DFT results

| Crystal | Symmetry | Method | Remark | Result |
|---|---|---|---|---|
| CeP5 | P21/m | r²SCAN | - | unit cell volume 254.0 Å³; number of formula units Z 2; volume per atom 21.17 Å³ |
| CaAg2GeS4 | #23 | HSE | - | unit cell volume 357.9 Å³; number of formula units Z 2 |
| YAlO3 (yttrium orthoaluminate) | #140 | SevenNet-l3i5 (machine-learned potential) | - | unit cell volume 206.9 Å³; number of atoms in the cell 20 |
| barium indium arsenide Ba3InAs3 | #62 | r2SCAN+rVV10 | - | unit cell volume (Z = 4) 932.7 Å³ |
| palladium silver arsenide Pd5Ag2As | #139 | MACE-MPA-0 (machine-learned potential) | doubtful: it relaxed to a cell whose proportions differ from the given one's by over 8% | unit cell volume (16 atoms) 256.5 Å³ |
| Mg2PbSe2S | #12 | GGA-PBEsol | - | unit cell volume 263.2 Å³; number of formula units Z 2 |
| HgB2C8N8 | P-3m1 | r2SCAN+D3(BJ)+SOC | - | unit cell volume 311.6 Å³; number of formula units Z 1 |
| CuFe2(PO4)3 | #2 | r2SCAN+U | - | unit cell volume 406.4 Å³; number of formula units Z 2 |